compound  symmetry  system  functional  result
hexagonal intermetallic ScAuAl  P-62c  (10-10) in-plane biaxial strain of +1.6%  PET-OMat-S (machine-learned potential)  strain energy 4.691 meV/atom; half-trace of the in-plane stress tensor (compression negative) 2.391 GPa
hexagonal intermetallic SrCdSn  P63mc  -  LDA  mean density of states in a window of roughly ±0.2 eV centred on EF 0.105 states/eV per atom